DFT results

crystal	symmetry	system	functional	remark	result
Sc2RuGe2	P4/mbm	-	r²SCAN	-	interband ε_2 at 3 eV 14; interband ε_2 at 5 eV 9.9
Sm3Au3Bi4	I-43d	Sm-on-Au antisite defect	r²SCAN+rVV10 with HSE06 band edges	4f levels left out	transition level ε(2+/+) measured from the VBM 0.31 eV; transition level ε(2+/+) measured down from the CBM 0.46 eV; transition level ε(+/0) measured from the VBM 0.67 eV; transition level ε(+/0) measured down from the CBM 0.10 eV
O₂₀Sn₇Ti₃	No. 65	-	r²SCANh	-	static k value 20.7
Ag₂MnS₄Sr	No. 121	-	r²SCAN	-	zz component of the Mn electric-field-gradient tensor in its principal axis system -0.52 ×10²¹ V/m²; Mn quadrupolar asymmetry parameter η_Q 0.01; absolute value of eQV_zz/h at the manganese nucleus 4.12 MHz; highest zero-field quadrupole resonance frequency of the Mn nuclei 1.24 MHz; zz component of the S electric-field-gradient tensor in its principal axis system 8.16 ×10²¹ V/m²; S quadrupolar asymmetry parameter η_Q 0.98
Nb₂PtS₆	No. 12	-	r²SCAN+rVV10	-	C46 -2.6 GPa
GaIr₂Zn₆	No. 12	-	r²SCAN	-	intraband plasma frequency 5.54 eV; rms band velocity at the Fermi level 7.32 ×10⁵ m/s; resistivity–mean free path product (ρλ) 12.2 ×10⁻¹⁶ Ω m²; smallest intraband plasma frequency 4.69 eV; maximum plasma energy ħω_p 6.83 eV; product of resistivity and electron mean free path along the most favourable axis 8.83 ×10⁻¹⁶ Ω m²
GaN (0001̄) contacted by V₃Si	-	-	r²SCAN	-	interface energy 0.78 J/m2
AcCrO₆Sb	No. 9	-	r²SCAN+U	-	V/N 13.9 Å³/atom
BaNaO₉P₃	No. 19	Mg substitutional on Na (MgNa), in the growth environment that most promotes this defect	r²SCAN with HSE06 band edges	further charges may be stable	energy of formation for net charge +1 with the electron chemical potential at the VBM -3.25 eV
CHfSbTa	No. 187	-	HSE06	-	heat of formation -0.66 eV/atom
Pt₁₂VZr₃	No. 123	-	r²SCAN	-	size of the spin moment per vanadium atom with spin-orbit interaction included 1.77 μ_B
Na₂Te (110) on VFeSb (110)	-	-	r²SCAN+rVV10	-	work of separation per unit area 1.00 J/m2; minimum interfacial distance 2.59 Å; interface dipole potential -1.63 eV
NiPd₈RuV₂	No. 12	+2.4% uniaxial deformation along [010]	PBEsol	-	V/N 13.9 Å³/atom
AuGaO₂	No. 166	-	MACE-MPA-0 (machine-learned potential)	-	V/N 12.6 Å³/atom
Al₃Fe₂Pd	No. 47	-	r²SCAN	-	shear modulus μ 79 GPa; E 201 GPa
Cl₄NaRh	No. 15	-	r²SCAN+rVV10	-	distance to the convex hull 47 meV per atom; crystal binding energy relative to isolated atoms 3.33 eV/atom; density ρ 3.18 g/cm³
monoclinic O₂Zr	No. 14	Ca substitutional on Zr next to a La substitutional on Zr (CaZr–LaZr)	HSE06	-	binding energy (E_F at midgap, positive if bound) -0.23 eV; binding energy (E_F at the CBM, positive if bound) -0.23 eV
Fe₃MnPt₁₂	No. 123	-	r²SCAN	-	n(Mn 3d) per atom summed over filled states 5.5; manganese 3d band centre (filled states only, Fermi level at zero) -2.93 eV; n(Fe 3d) per atom summed over filled states 6.3; iron 3d band centre (filled states only, Fermi level at zero) -4.20 eV; n(Pt 5d) per atom summed over filled states 9.0; platinum 5d band centre (filled states only, Fermi level at zero) -3.61 eV
Sc2Sb2SeS5	Pm	-	LDA	-	directionally averaged hole effective mass (harmonic mean) 0.450 m_e
tetragonal Fe2B	I4/mcm	(332) surface	r²SCAN	-	specific surface energy 2.83 J/m2
VP4O12	C2/c	-	r²SCAN+U shifted to the HSE06 gap	-	threshold energy for direct absorption of 1 per micrometer 2.90 eV; computed excess of the optical onset over the energy gap 0.00 eV; threshold energy for direct absorption of 10 per micrometer 3.74 eV; direct optical absorption coefficient α at λ = 589 nm 0.00 per μm; theoretical maximum power conversion efficiency of a 0.5 μm thick solar cell from direct absorption 3.8 %
L12 MnPt₃	No. 221	-	r²SCAN	-	shear modulus μ 93 GPa; E 247 GPa
GeSe₃Sn₂Te	No. 1	P1 ordering, 46% unlike pairs	r²SCAN	-	heat of formation -0.25 eV/atom
Pd₆SbTe₂	No. 107	-	r²SCAN	-	V/N 19.2 Å³/atom
AgCeSn	No. 186	119Sn Mössbauer spectrum	r²SCAN	-	δ_IS (Sn, rel. to CaSnO₃ or SnO₂) 1.82 mm/s; quadrupole splitting ΔE_Q of Sn -0.38 mm/s; zz component of the Sn electric-field-gradient tensor in its principal axis system 4.57 ×10²¹ V/m²; Sn quadrupolar asymmetry parameter η_Q 0.02
CuNiF2	R-3m	-	r²SCAN+U+rVV10	-	Cu-3d N(E_F) per eV per Cu atom 0.083; Ni-3d N(E_F) per eV per Ni atom 0.014; F-2p N(E_F) per eV per F atom 0.001
In₂Na₂S₃Te	No. 5	-	SevenNet-0+D3(BJ) (machine-learned potential)	doubtful: it relaxed to a cell whose proportions differ from the given one's by over 8%	V/N 27.0 Å³/atom
La₃MoN₅	No. 140	(100) facet, terminated by La over 2 N, from the bulk band edges	r²SCAN	-	surface ionization potential 1.86 eV
BaCaSn2O6	P4/mmm	-	HSE06@PBE	-	computed E_g 2.99 eV
B₁₈FeW₅	No. 156	-	r²SCAN	-	incompressibility 264 GPa
La₅S₄Sb	No. 139	-	r²SCAN+rVV10	-	C11 128 GPa; C12 79.6 GPa; C13 21.5 GPa; C33 191 GPa; C44 24.4 GPa; C66 84.3 GPa
Al₈Rh₂Zn	No. 12	-	r²SCAN	-	heat of formation -0.46 eV/atom